Simulation summary

Within PBEsol, Au4 B1 C1 (P4/mmm, no. 123) is found to have a heat of formation of 1.1 eV atom⁻¹.
Within r2SCAN+rVV10, Ba1 Cd1 P1 Sb1 Yb1 (Cmc2_1, no. 36) is found to have a heat of formation of -1.1 eV atom⁻¹.